formula	space group	theory	theoretical electronic band gap [eV]
MgTiWO6	P-31c	HSE06	4.4